DFT results

C₃H₈N₁₀O in P1̄, triclinic was studied in r²SCAN+rVV10, where its electron density-of-states effective mass equals 7.5 m0, its electron effective density of states (Nc) at 300 K equals 5.1e+20 per cm³, its energy separation to the next conduction band equals 0.12 eV, its valence-band hole effective mass equals 5.0 m0, its hole DOS effective mass equals 6.1 m0 and its VB effective density of states at 300 K equals 3.8e+20 per cm³.
W2Co3PtNi2 in Pmm2 (+1.5% uniaxial strain along [001]) was studied in optB88-vdW, where its density of states within about 0.2 eV of the Fermi energy equals 0.785 states/eV per atom.
Ba₄Ru₃O₁₀ (barium ruthenium oxide) in I4/mmm, tetragonal was studied in DFT (r2SCAN), where its plasma frequency equals 2.88 eV, its rms band velocity at the Fermi level equals 4.78 ×10⁵ m/s, its resistivity–mean free path product (ρλ) equals 29.0 ×10⁻¹⁶ Ω m², its lowest free-carrier plasma energy equals 0.38 eV, its largest intraband plasma frequency equals 3.52 eV and its resistivity × MFP along the best axis equals 19.5 ×10⁻¹⁶ Ω m².
Rb3Cd2MnCl9 in P-3m1 was studied in r²SCAN+SOC, where its MAE per unit volume equals 0.0027 MJ/m³ and its E_MAE equals 0.0068 meV per magnetic atom.
Within r²SCAN+rVV10, Eu₂IP in R3̄m, rhombohedral is found to have a computed bandgap energy of 0.00 eV.
C on O's site next to Ta on Hf's site in monoclinic HfO2 in P21/c was studied in DFT (r2SCAN), where its transition level ε(+4/+3) measured from the VBM equals 1.75 eV, its transition level ε(+3/+2) measured from the VBM equals 1.60 eV, its transition level ε(+2/-1) measured from the VBM equals 1.87 eV and its transition level ε(-1/-2) measured from the VBM equals 4.73 eV.
LaMn₂Si₂ (lanthanum manganese silicide) in I4/mmm, tetragonal was studied in DFT (r2SCAN), where its reflectance at 450 nm equals 47 %, its reflectance at 550 nm equals 52 %, its reflectance at 633 nm equals 49 % and its reflectance at 650 nm equals 48 %.
C₃Ca₂K₂O₉ in R3, rhombohedral was studied in DFT (r2SCAN), where its αe equals 4.24, its conduction-band polaron binding energy equals 203 meV, its electron effective mass including polaronic renormalisation equals 2.0 m0, its αh equals 13.8 and its average longitudinal optical (LO) phonon energy equals 45 meV.